First-principles data

compound; symmetry; theory; result
LaCd9Zn2; I41/amd; DFT (r2SCAN); volume of the conventional unit cell (48 atoms) 1020 Å³
Ag2AuIn; P4/mmm; rev-vdW-DF2; unit cell volume (4 atoms) 73.57 Å³
Rb2TlCd2F7; I4/mmm; DFT (r2SCAN); unit-cell volume (Z = 2) 441.1 Å³
CuCl2 (cupric chloride); P-3m1; PBEsol+D3(BJ); "unit cell volume 54.86 Å³; number of atoms in the cell 3"
ordered CsCuBr2.5I0.5; Fmm2; PET-OMat-S (machine-learned potential); "unit cell volume (40 atoms) 1383 Å³; volume per atom 34.58 Å³"
Cu3AgHf2S4Se2; P1; PET-OMat-S (machine-learned potential); "unit-cell volume 264.9 Å³; number of formula units Z 1; volume per atom 22.08 Å³"
Ti3NbMn4; Pmmm; DFT (r2SCAN); "unit cell volume 106.5 Å³; number of formula units Z 1"
La2MgGeO6; R-3; r2SCAN+rVV10; "cell volume V (hexagonal axes, 30 atoms) 348.6 Å³; volume per atom 11.62 Å³"
WS3 (tungsten trisulphide); P-421m; PET-OMAD-S (machine-learned potential); "cell volume V 399.5 Å³; number of atoms in the cell 16"
BaSrSi; Pnma; DFT (r2SCAN); "unit-cell volume 433.9 Å³; number of atoms in the cell 12"
SrEr2Se4; Pnma; r2SCAN+rVV10; unit cell volume (Z = 4) 751.0 Å³
AuNi3In2; P-6m2; MACE-MPA-0 (machine-learned potential); "cell volume 94.68 Å³; number of formula units Z 1"